Simulation summary

## 3C-SiC in F-43m, In on Si's site, in the growth that favours it most
r²SCAN with HSE06 band edges results
remark: further charges may be stable
formation energy with Fermi level in mid gap: 3.71 eV